Calculated properties

TaNb2C3 (C2/c, no. 15)
functional: DFT (PBE)
cell volume V (24 atoms): 270.0 Å³
volume per atom: 11.25 Å³

AlSb2O4Br (P4/mmm)
functional: vdW-DF
cell volume V (8 atoms): 128.5 Å³

MgCo2 (P63/mmc, no. 194)
functional: r2SCAN meta-GGA
cell volume V: 315.8 Å³
number of atoms in the cell: 24
volume per atom: 13.16 Å³

Ta2CdCl6 (C2/m, no. 12)
functional: rVV10
cell volume V (18 atoms): 433.6 Å³
volume per atom: 24.09 Å³

InCuSc2O4 (P-6m2, no. 187)
functional: MACE-MPA-0 (machine-learned potential)
cell volume V (Z = 1): 110.6 Å³
volume per atom: 13.82 Å³

BaZrGe2O7 (Imma, no. 74)
functional: SevenNet-l3i5+D3(BJ) (machine-learned potential)
cell volume V (44 atoms): 526.9 Å³
volume per atom: 11.97 Å³

zircon-type neodymium vanadate
functional: MS2
cell volume V (Z = 4): 345.4 Å³

Y2CdS4 thiospinel
functional: revTPSS
cell volume V: 1428 Å³
number of formula units Z: 8